Computed values

DFT-r2SCAN predicts that CsRh3PbS2 in R-3m, No. 166 has a volume of the conventional unit cell (hexagonal axes) of 558.8 Å³ and a number of formula units Z of 3. DFT-r2SCAN gives H2Mg2SiO5 in Imm2, No. 44 a unit-cell volume of 460.1 Å³, a number of atoms in the cell of 40 and a volume per atom of 11.50 Å³.